Computed values

orthorhombic InZnON [Pca2_1, No. 29]
functional: r2SCAN meta-GGA
net moment per formula unit: 0.00 μB

tetragonal BiAu3Pt2Pd4 [P4mm, No. 99]
functional: r2SCAN+rVV10
remark: the magnetic order is undecided
net magnetic moment per f.u.: 0.48 μB

orthorhombic Ir5CaSi3 [Cmcm, No. 63]
functional: r2SCAN meta-GGA
magnetic moment: 0.00 μB/formula unit

tetragonal BeNi4As [P4/nmm, No. 129]
functional: r2SCAN meta-GGA
remark: the magnetic order is undecided
total magnetic moment: 0.00 μB/formula unit